At the PBEsol level, Ag3NbS4 (space group I-43m, cubic) (remark: doubtful: the cell is unstable against strain in DFT) shows a compression modulus of 70 GPa.
At the r2SCAN+rVV10 level, tetragonal Zr5Te4 (110) on top of tetragonal TaP (001), lattice match 2 shows a shortest nearest-neighbor distance across the interface of 2.67 Å and a CPD of -1.07 eV.
According to r2SCAN+rVV10, C15H13N3O4 (space group P21, monoclinic) has an electron band mass of 5.70 m₀.
According to r2SCAN+rVV10, Ra2CaTe3 (space group P-3m1, trigonal) has an electron band mass of 0.39 m₀.
According to HSE06, FeOTe (space group Cmmm, orthorhombic) has a calculated E_gap of 0.00 eV.
At the r2SCAN+rVV10 shifted to the HSE06 gap level, Cs3Ho2YS6 (space group C2/m, monoclinic) (remark: 4f levels left out) shows an absorption threshold for vertical transitions at α = 1 μm⁻¹ of 3.63 eV, a calculated absorption edge offset above E_g of 0.61 eV, an absorption threshold for vertical transitions at α = 10 μm⁻¹ of 3.78 eV, a linear absorption coefficient (direct transitions, 589 nm) of 0.00 per μm and an ideal solar conversion efficiency of a 0.5 micron thick PV cell without phonon-assisted absorption of 0.7 %.
According to r2SCAN, TiMoMn4 (space group F-43m) has a density of 7.21 g/cm^3, an E_coh of 3.84 eV atom⁻¹ and an electronic density of states at the Fermi level N(E_F) of 0.77 per eV per atom.
At the r2SCAN level, Sr3(AsO4)2 (space group R-3m, rhombohedral) shows a density of 4.96 g/cm^3, a ΔE vs. competing phases of -162 meV atom⁻¹ and an E_coh of 5.12 eV atom⁻¹.